Computed values

We ran DFT (r2SCAN) on Y3GdS3 in Pm-3m and found that its D_calc is 5.19 g/cm^3, its signed distance to the hull of all other phases (positive above) is 44 meV/atom, its E_coh is 5.50 eV per atom and its N(E_F) is 0.36 per eV per atom.